rhombohedral AgSn₂TeS₃ (No. 166) by r²SCAN+rVV10 → formation energy -0.34 eV per atom
La2SnSe (Cmcm) by r²SCAN+rVV10 → volume 30.2 Å³ per atom
trigonal Mg₂SeI₂ (No. 164), on the lattice of Mg2SeBr2 by r²SCAN+D3(BJ) → mean distance to the nearest neighbour 2.715 Å, mean distance from the I site to its 3 nearest neighbours 2.786 Å
Mo0.75W0.25Te2 on WSe2 by r²SCAN+rVV10 with HSE06 band edges (remark: this method failed a lab check: barrier for holes) → hole barrier from the lower sheet into the upper -0.201 eV
tetragonal FeSbO₄ (No. 119) by r²SCAN+U → elastic constant (C11) 357 GPa, elastic constant (C12) 71.8 GPa, elastic constant (C13) 113 GPa, elastic constant (C33) 210 GPa, elastic constant (C44) 50.9 GPa, elastic constant (C66) 51.6 GPa
hexagonal Ti-Co-Zn compound Ti₃Co₂Zn₃ (No. 189) by r2SCAN → wavelength (dip in reflectance) 460 nm, reflectance (dip in reflectance) 51 %
tetragonal InPS₄ (No. 82) by r2SCAN (remark: signs depend on the cell's orientation) → Pockels coefficient (r41) 4.25 pm/V, Pockels coefficient (r13) 4.21 pm/V, Pockels coefficient (r63) 4.17 pm/V, Pockels coefficient (r51) 3.56 pm/V
FrBrCl2 (R-3m) by r²SCAN+rVV10 → nearest neighbours (Br–Cl) 2.41 Å, nearest neighbours (Fr–Cl) 3.51 Å
orthorhombic Sc-Ag-Al-Sn compound ScAgAlSn (No. 47) by r2SCAN → density of states within about 0.2 eV of the Fermi level 0.310 states/eV per atom, mean Fermi velocity 7.943 10⁵ m/s, Drude plasma energy (mean over directions) 5.431 eV, resistivity times mean free path, ρλ (mean over directions) 14.60 10⁻¹⁶ Ω m²
orthorhombic TiWB₃ (titanium tungsten boride) (No. 63) by r2SCAN → volume 9.2 Å³ per atom
orthorhombic NbFe₄B₂ (niobium iron boride) (No. 65) by r2SCAN → magnetic moment 1.34 μB per atom
monoclinic NaSrCdAlS₄ (No. 7) by r2SCAN → hydrostatic piezoelectric coefficient 18.9 pC/N, largest piezoelectric shear coefficient 38.7 pC/N, largest coupling of a shear thickness vibration 20.9 %